DFT results

r²SCAN gives Er3CuGeS7 (P63) a phonon contribution to the Helmholtz free energy (T = 50 K) of 37 meV per atom, a phonon contribution to the Helmholtz free energy (T = 100 K) of 34 meV per atom, a phonon contribution to the Helmholtz free energy (T = 200 K) of 16 meV per atom, a phonon contribution to the Helmholtz free energy (T = 298 K) of -11 meV per atom, a phonon contribution to the Helmholtz free energy (T = 600 K) of -136 meV per atom and a phonon contribution to the Helmholtz free energy (T = 1000 K) of -362 meV per atom.

r²SCAN+U predicts that MnWO3 (R-3) has an E above hull of 140 meV per atom and a calculated density of 8.10 g/cm³.

r²SCAN shifted to the HSE06 gap gives AgBiCuF6 (C2/c) a zero-frequency electronic refractive index of 1.67, an optical permittivity ε_opt of 2.80, a refractive index at 589 nm of 1.71, a long-wavelength refractive-index anisotropy of 0.092, a birefringence (λ = 589 nm) of 0.105 and an Abbe no. of 22.

r²SCAN predicts that Hf3TiSn2C2 (P3m1) has an interband part of Im ε(ω) at a photon energy of 3 eV of 15 and an interband part of Im ε(ω) at a photon energy of 5 eV of 12.